{"formula": "SnZnS2", "sg": "P-4m2", "xc": "RPBE", "CBM effective mass [m_e]": 0.37}
{"formula": "CuHg2", "sg": "P4/mmm", "xc": "r2SCAN+rVV10, from the optical spectrum", "conduction-electron plasma energy [eV]": 7.52}
{"formula": "Mg3H", "sg": "P63/m", "xc": "r²SCAN", "mean atomic volume [Å³/atom]": 18.4}
{"formula": "Ni3B", "sg": "Pnma", "xc": "r²SCAN", "magnetic moment per atom [μB per atom]": 0.00}
{"formula": "MAX-phase Ti2GaC", "xc": "PW91", "D(E) averaged from about 0.2 eV below to about 0.2 eV above EF [states/eV per atom]": 0.345}
{"formula": "TlFe3Te3", "sg": "P21/m", "xc": "r²SCAN", "volumetric mass density [g cm⁻³]": 7.34, "energy above the convex hull of competing phases [meV/atom]": 41, "cohesive energy (E_coh) [eV atom⁻¹]": 3.40, "DOS at EF [per eV per atom]": 0.63}
{"formula": "Ni2Ga", "sg": "Pnma", "case": "ISPIN = 1", "xc": "r²SCAN", "volumetric mass density [g cm⁻³]": 9.11, "cohesive energy (E_coh) [eV atom⁻¹]": 4.38, "DOS at EF [per eV per atom]": 0.67}
{"formula": "LiMgSbO4", "sg": "Imma", "xc": "r²SCAN", "volumetric mass density [g cm⁻³]": 4.64, "energy above the convex hull of competing phases [meV/atom]": 60, "cohesive energy (E_coh) [eV atom⁻¹]": 4.58}
{"formula": "ScAg2Ga", "sg": "Fm-3m", "xc": "LDA", "formation energy from the elements [eV atom⁻¹]": -0.37}
{"formula": "UNiSbN", "sg": "P4/nmm", "xc": "r2SCAN+rVV10", "volumetric mass density [g cm⁻³]": 10.64, "energy above the convex hull of competing phases [meV/atom]": 34, "cohesive energy (E_coh) [eV atom⁻¹]": 5.60, "DOS at EF [per eV per atom]": 0.85}
{"formula": "AgBrF4", "sg": "I4/mcm", "xc": "r2SCAN+rVV10", "formation energy from the elements [eV atom⁻¹]": -1.08}
{"formula": "NaSbSe2", "sg": "Cc", "xc": "r2SCAN+rVV10", "magnetic moment per atom [μB per atom]": 0.00}